Compound; Space group; System; Method; Result
Ag3SbS2Te2; C2; -; MACE-MPA-0 (machine-learned potential); softest optical mode frequency at q = 0 (negative if unstable) 26.91 1/cm
NiO18V11; P1; -; HSE06; "largest magnitude of the magnetisation integrated over one Ni-centred atomic sphere 1.66 Bohr magnetons; largest magnitude of the magnetisation integrated over one V-centred atomic sphere 1.54 Bohr magnetons"
Zr2Mo2C3; R-3m; -; HSE06; average volume per atom 12 Å^3/atom
NpRbSe3Tl; P2_1/m; -; HSE06; calculated direct gap E_g^dir 1.81 eV
C19H20O; Cmc2_1; -; r2SCAN+rVV10; hole mass parallel to the c-axis 30 m_e
AuC2GeW4; P-6m2; -; LDA; E_form 0.1 eV per atom
BaMg3Pd2; Cmcm; -; r2SCAN; "interband imaginary permittivity ε″ at 3 eV 6.7; interband imaginary permittivity ε″ at 5 eV 3.3"
AgF5Li4; R-3m; -; HSE06; calculated E_g 4.1 eV
alpha-quartz silica; -; magnesium–potassium complex (Mg_Si–K_i); HSE06; "transition level ε(-/0) measured from the VBM 2.24 eV; transition level ε(-/0) measured down from the CBM 5.54 eV"
C2SiSnTi4; P-6m2; -; r2SCAN; "e-ph resistivity at 300 K (I ∥ ab) 17.11 μΩ cm; phonon-limited resistivity along the c axis at 300 K 39.59 μΩ cm; total EPC strength λ 0.357; electron MFP at 300 K 7.719 nm"
Al2Ga2Ni3; R-3m; -; r2SCAN; "interband imaginary permittivity ε″ at 0.5 eV 43; interband imaginary permittivity ε″ at 0.75 eV 42; interband imaginary permittivity ε″ at 1 eV 24; interband imaginary permittivity ε″ at 1.25 eV 20; interband imaginary permittivity ε″ at 1.5 eV 17; interband imaginary permittivity ε″ at 2 eV 8.9"
BaNdS6Sn2; Pmc2_1; -; r2SCAN; "hole effective mass along the a axis 3.0 m_e; hole mass parallel to the c-axis 4.0 m_e; hole eff. mass (b direction) 32 m_e"